compound	symmetry	case	method	remark	result
Ta4V4Al3Sn	P2/m	-	r²SCAN	-	Sn–neighbour distance averaged over the 12 closest atoms 2.819 Å; Al–neighbour distance averaged over the 12 closest atoms 2.772 Å
ZrRh2Cu	Fm-3m	-	r²SCAN	-	Bader volume averaged over Zr sites 12.1 Å3; Bader volume averaged over Rh sites 17.9 Å3; Bader volume averaged over Cu sites 12.2 Å3
Ba2SmInTe5	Cmc21	on the r2SCAN+rVV10 structure	HSE	4f levels left out	calculated energy band gap 1.34 eV
LaNiPdSbAs	P4/nmm	-	r²SCAN	-	Drude plasma frequency 3.62 eV; Fermi velocity vF (rms) 5.45 ×10⁵ m/s; figure of merit ρ0λ 21.5 ×10⁻¹⁶ Ω m²; smallest principal plasma frequency 2.61 eV; highest plasma frequency ωp in any direction 4.03 eV; product of resistivity and electron mean free path along the most favourable axis 17.1 ×10⁻¹⁶ Ω m²
brannerite-type zinc metavanadate (20-1)	-	O-terminated, with V beneath	r²SCAN	-	surface formation energy 0.75 J/m2
CoIrSi4	R-3m	-	GGA-PBEsol	-	lowest zone-center optical phonon frequency (negative if imaginary) 92.01 cm^-1; ρph(300 K) in the ab plane 20.75 μΩ-cm; c-axis ρe-ph at 300 K 42.17 μΩ-cm; electron-phonon coupling constant λ 0.767; electron mean free path λ (300 K) 4.921 nm
Zr4Ru3Rh	Amm2	-	r²SCAN	-	V/N 17.7 Å^3/atom
Ca2Rh3Ga	R-3m	-	r²SCAN	-	electric field gradient Vzz at Ca -0.01 ×10²¹ V/m²; electric field gradient Vzz at Rh -8.23 ×10²¹ V/m²; (Vxx − Vyy)/Vzz at the Rh site 0.31; electric field gradient Vzz at Ga -8.11 ×10²¹ V/m²; (Vxx − Vyy)/Vzz at the Ga site 0.00; Ga quadrupolar coupling magnitude 33.5 MHz